Simulation summary

crystal & space group & functional & result \\
\hline
Ag2 Fe1 O4 & Fddd & r²SCAN+U & nearest-neighbour bond length d(Fe–O) 1.86 Å; nearest-neighbour bond length d(Ag–O) 2.04 Å \\
Sc4SbN2S & P-6m2 & r²SCAN & nearest-neighbour bond length d(Sc–N) 2.26 Å; nearest-neighbour bond length d(Sc–S) 2.61 Å; nearest-neighbour bond length d(Sc–Sb) 3.02 Å \\
Mn2 Na3 Se6 Ta1 & C2/m & r²SCAN & nearest-neighbour bond length d(Ta–Se) 2.60 Å; nearest-neighbour bond length d(Mn–Se) 2.71 Å; nearest-neighbour bond length d(Na–Se) 2.94 Å \\
Ba2 Ni2 Zn1 & Immm & r²SCAN & nearest-neighbour Ni–Ni distance 2.29 Å; nearest-neighbour bond length d(Ni–Zn) 2.46 Å; nearest-neighbour bond length d(Ba–Ni) 3.23 Å \\
Cd1 Mg1 O4 Pt1 & Imma & r²SCAN & nearest-neighbour bond length d(Pt–O) 2.03 Å; nearest-neighbour bond length d(Mg–O) 2.05 Å; nearest-neighbour bond length d(Cd–O) 2.12 Å \\
Ga1 La1 Pd2 & Pnma & r²SCAN & nearest-neighbour bond length d(Pd–Ga) 2.58 Å; nearest-neighbour bond length d(La–Pd) 3.07 Å \\
Al5 Nb2 Zr1 & I4/mmm & r²SCAN & nearest-neighbour bond length d(Nb–Al) 2.82 Å; nearest-neighbour bond length d(Zr–Al) 2.85 Å \\
Ba2YMoO6 & C2/m & r²SCAN+U & nearest-neighbour bond length d(Mo–O) 1.91 Å; nearest-neighbour bond length d(Y–O) 2.23 Å; nearest-neighbour bond length d(Ba–O) 2.84 Å \\
As1 Nb2 & Pmma & r²SCAN & nearest-neighbour bond length d(Nb–As) 2.55 Å \\
La1 O4 Sr1 Ti1 & Aem2 & r²SCAN+U & nearest-neighbour bond length d(Ti–O) 1.98 Å; nearest-neighbour bond length d(La–O) 2.32 Å; nearest-neighbour bond length d(Sr–O) 2.41 Å \\
Ca3 Pb1 Tl2 & Cmmm & r²SCAN & nearest-neighbour bond length d(Ca–Tl) 3.30 Å; nearest-neighbour bond length d(Ca–Pb) 3.35 Å \\
Ag1 Fe1 O6 Se2 & Pna2$_1$ & r²SCAN+U & nearest-neighbour bond length d(Se–O) 1.69 Å; nearest-neighbour bond length d(Fe–O) 1.99 Å; nearest-neighbour bond length d(Ag–O) 2.42 Å \\
barium hexafluorohafnate & Fm-3m & r²SCAN & nearest-neighbour bond length d(Hf–F) 2.00 Å; nearest-neighbour bond length d(Ba–F) 2.60 Å \\
Cr1 Dy4 Ga12 & Im-3m & r²SCAN & nearest-neighbour bond length d(Cr–Ga) 2.57 Å; nearest-neighbour Ga–Ga distance 2.75 Å; nearest-neighbour bond length d(Dy–Ga) 3.04 Å \\
F6 Li2 Nb1 & P-31m & r²SCAN & nearest-neighbour bond length d(Nb–F) 1.99 Å; nearest-neighbour bond length d(Li–F) 2.00 Å \\
Cu1 I6 Rb2 V1 & C2 & r²SCAN+U+rVV10 & nearest-neighbour bond length d(Cu–I) 2.60 Å; nearest-neighbour bond length d(V–I) 2.69 Å; nearest-neighbour bond length d(Rb–I) 3.68 Å \\
Mn1 Ni5 S1 & P4/mmm & r²SCAN & nearest-neighbour bond length d(Ni–S) 2.23 Å; nearest-neighbour bond length d(Mn–Ni) 2.53 Å \\
Zr2AlSi & Pmmn & r²SCAN & nearest-neighbour bond length d(Al–Si) 2.50 Å; nearest-neighbour bond length d(Zr–Si) 2.78 Å; nearest-neighbour bond length d(Zr–Al) 2.79 Å \\
GeSbF5 & P1 & r²SCAN+rVV10 & nearest-neighbour bond length d(Ge–F) 1.81 Å; nearest-neighbour bond length d(Sb–F) 1.93 Å \\
Al1 Au1 Sn1 & P4/nmm & r²SCAN & nearest-neighbour bond length d(Au–Al) 2.61 Å; nearest-neighbour bond length d(Au–Sn) 2.86 Å \\
O6 Pu1 Sr1 Y1 & P-31c & r²SCAN & nearest-neighbour bond length d(Pu–O) 2.00 Å; nearest-neighbour bond length d(Y–O) 2.26 Å; nearest-neighbour bond length d(Sr–O) 2.56 Å \\
C$_6$H$_6$N$_4$ & P2$_1$/c & r²SCAN+rVV10 & nearest-neighbour bond length d(H–N) 1.05 Å; nearest-neighbour bond length d(C–H) 1.08 Å; nearest-neighbour bond length d(C–N) 1.32 Å; nearest-neighbour C–C distance 1.38 Å \\
Al2 Te2 Y7 & Imm2 & r²SCAN & nearest-neighbour bond length d(Y–Al) 2.97 Å; nearest-neighbour bond length d(Y–Te) 3.08 Å \\
FrCuPuTe3 & Cmcm & r²SCAN+rVV10 & nearest-neighbour bond length d(Cu–Te) 2.60 Å; nearest-neighbour bond length d(Pu–Te) 3.01 Å; nearest-neighbour bond length d(Fr–Te) 3.85 Å \\
Li1 Rh3 Sn5 & Pbcm & r²SCAN & nearest-neighbour bond length d(Li–Rh) 2.63 Å; nearest-neighbour bond length d(Rh–Sn) 2.64 Å \\
Bi1 Ga1 Sr3 & C2/m & r²SCAN+rVV10 & nearest-neighbour Ga–Ga distance 2.81 Å; nearest-neighbour bond length d(Sr–Ga) 3.15 Å; nearest-neighbour bond length d(Sr–Bi) 3.36 Å \\
Ca2 Cu1 Rh2 Si3 & Amm2 & r²SCAN & nearest-neighbour bond length d(Cu–Si) 2.32 Å; nearest-neighbour bond length d(Rh–Si) 2.38 Å; nearest-neighbour Si–Si distance 2.39 Å; nearest-neighbour bond length d(Ca–Si) 3.03 Å; nearest-neighbour bond length d(Ca–Cu) 3.06 Å \\
Co3 Sn2 Y1 & P6/mmm & r²SCAN & nearest-neighbour bond length d(Co–Sn) 2.56 Å; nearest-neighbour bond length d(Y–Sn) 3.17 Å \\
Co1 Zn3 & I4/mmm & r²SCAN & nearest-neighbour bond length d(Co–Zn) 2.54 Å; nearest-neighbour Zn–Zn distance 2.57 Å \\
Ba4 Pd4 Si3 & C2/c & r²SCAN & nearest-neighbour bond length d(Pd–Si) 2.38 Å; nearest-neighbour bond length d(Ba–Pd) 3.12 Å \\
C4H6ClCuN10 & P2/c & r²SCAN+rVV10 & nearest-neighbour bond length d(C–H) 1.09 Å; nearest-neighbour N–N distance 1.29 Å; nearest-neighbour bond length d(C–N) 1.34 Å; nearest-neighbour bond length d(Cu–N) 1.94 Å; nearest-neighbour bond length d(Cu–Cl) 2.19 Å \\
Cr1 V8 & I4/mmm & r²SCAN & nearest-neighbour bond length d(V–Cr) 2.53 Å; nearest-neighbour V–V distance 2.57 Å \\